| Formula | Symmetry | Method | Plasma frequency ωp [eV] | Fermi-surface rms average of vF [×10⁵ m/s] | λ × ρ0 [×10⁻¹⁶ Ω m²] | Smallest principal plasma frequency [eV] | Drude plasma energy (maximum over directions) [eV] | Figure of merit ρλ along the optimal transport axis [×10⁻¹⁶ Ω m²] |
|---|---|---|---|---|---|---|---|---|
| hR24-WB3 | R-3m | r²SCAN | 3.21 | 6.32 | 31.7 | 3.13 | 3.36 | 30.8 |